First-principles data

| formula | symmetry | method | result |
|---|---|---|---|
| CaHfF6 | P-31c | r2SCAN meta-GGA | cell volume 270.9 Å³; number of formula units Z 2 |
| Mg2Ni4In3 | R-3m | r2SCAN meta-GGA | cell volume (hexagonal axes) 427.4 Å³; number of formula units Z 3; volume per atom 15.83 Å³ |
| RbNiO | Cmcm | r2SCAN meta-GGA | cell volume 271.6 Å³; number of formula units Z 4 |
| antifluorite Li2O | - | r2SCAN+rVV10 | cell volume 94.92 Å³; number of atoms in the cell 12; volume per atom 7.910 Å³ |
| Au2Bi | P63/mmc | GGA-PBEsol | cell volume 127.9 Å³; number of formula units Z 2 |
| C11H20PPd | P-1 | r2SCAN+rVV10 | cell volume (Z = 2) 557.0 Å³; volume per atom 8.440 Å³ |
| KNaMgSnSe4 | I-4 | r2SCAN+rVV10 | cell volume (16 atoms) 461.8 Å³; volume per atom 28.86 Å³ |
| Li2AuSb | F-43m | PET-MAD-S 1.6 (machine-learned potential) | cell volume (16 atoms) 280.5 Å³ |
| LaYGeMoO8 | I-4 | r2SCAN+D3(BJ) | cell volume 304.1 Å³; number of formula units Z 2; volume per atom 12.67 Å³ |
| Sr8Au3Si12 | Cmm2 | r2SCAN meta-GGA | cell volume 1121 Å³; number of formula units Z 2 |
| L12 Fe3Al | Pm-3m | HSE06 hybrid DFT | cell volume (Z = 1) 51.61 Å³ |
| CaNbNO2 | P4mm | HSE06 hybrid DFT | cell volume 68.43 Å³; number of atoms in the cell 5 |